First-principles data

With r2SCAN, we obtain for Y2Au4CdIn (P4/mmm) a bare Drude plasma energy of 6.11 eV, a lowest bulk plasmon energy of 11.60 eV, a Q_LSP (−ε′/ε″) at 633 nm of 1.5, a solar-weighted absorptance of an optically thick sample of 27 %, a daylight transmittance of a 10 nm film of 42 % and an energy width ΔE of the hyperbolic window of 0.00 eV. Calculations on LaZrIr2Al (I-4m2) with r2SCAN yield a real relative permittivity (n² − k²) at 633 nm of 6.9 and an imaginary part of the dielectric constant at a wavelength of 633 nm of 14. With r2SCAN+rVV10, we obtain for the orthorhombic PdSi (111)/cubic ZrO2 (111) interface a shortest nearest-neighbour distance across the interface of 1.67 Å and a potential step due to the interface dipole of 0.72 eV. Calculations on FeZn4 (I4/m) with r2SCAN yield a n(Fe 3d) per atom summed over filled states of 7.0, an occupied Fe 3d band center relative to the Fermi level of -2.34 eV, a n(Zn 3d) per atom summed over filled states of 10 and an occupied Zn 3d band center relative to the Fermi level of -7.73 eV. With r2SCAN+U+rVV10, we obtain for Rb2KNiBr6 (P21/c) a Ni atomic magnetic moment μ(Ni) of 1.63 μ_B. With r2SCAN+U, we obtain for RaNiO2 (Cmcm) a theoretical Eg^dir of 1.81 eV, a theoretical Eg^SOC of 1.80 eV and a theoretical direct gap Eg,dir with spin-orbit coupling included of 1.80 eV. With LDA (VWN), we obtain for CoSn2 (cobalt distannide) (I4/mcm) an average DOS within approximately ±0.2 eV of the Fermi level of 0.504 states/eV per atom. With r2SCAN, we obtain for Ba2Ag2F7 (C2/m) a G-modulus of 15.1 GPa, an E-modulus of 41.1 GPa, a Poisson's ratio (μ) of 0.36, a crystal density of 5.49 g/cm^3, a bulk modulus of elasticity of 39.2 GPa and a universal anisotropic index of 4.1.